TiSbS4 in C2/m; r²SCAN+rVV10; 3d orbital population per Ti atom (occupied states): 2.6; titanium 3d band centre (filled states only, Fermi level at zero): -2.99 eV; 5s orbital population per Sb atom (occupied states): 1.6; antimony 5s band centre (filled states only, Fermi level at zero): -9.70 eV; 5p orbital population per Sb atom (occupied states): 2.4; 3p orbital population per S atom (occupied states): 4.6
Zr2AuP in R-3m; DFT-r2SCAN; 4d orbital population per Zr atom (occupied states): 3.1; zirconium 4d band centre (filled states only, Fermi level at zero): -2.71 eV; 5d orbital population per Au atom (occupied states): 9.6; gold 5d band centre (filled states only, Fermi level at zero): -4.95 eV; 3p orbital population per P atom (occupied states): 3.7; phosphorus 3p band centre (filled states only, Fermi level at zero): -4.06 eV
La2IrCu in Amm2; DFT-r2SCAN; 5d orbital population per La atom (occupied states): 2.2; lanthanum 5d band centre (filled states only, Fermi level at zero): -2.27 eV; 4f orbital population per La atom (occupied states): 0.2; lanthanum 4f band centre (filled states only, Fermi level at zero): -1.90 eV; 5d orbital population per Ir atom (occupied states): 8.1; iridium 5d band centre (filled states only, Fermi level at zero): -2.36 eV
Ba2Cd2Sb3 in C2/m; r²SCAN+rVV10; 5p orbital population per Ba atom (occupied states): 6.0; barycentre of the filled part of the Ba 5p band referenced to the valence band edge E_v: -13.85 eV; 4d orbital population per Cd atom (occupied states): 10; barycentre of the filled part of the Cd 4d band referenced to the valence band edge E_v: -9.15 eV; 5s orbital population per Sb atom (occupied states): 1.8; barycentre of the filled part of the Sb 5s band referenced to the valence band edge E_v: -9.10 eV